{"formula": "BRbS3", "sg": "P2_1/c", "xc": "LDA", "remark": "doubtful: it includes the strain energy of another functional's geometry", "formation energy from the elements [eV atom⁻¹]": -0.83}
{"formula": "GeLa6Sb2Se3", "sg": "C2/m", "xc": "r²SCAN+rVV10", "formation energy from the elements [eV atom⁻¹]": -1.83}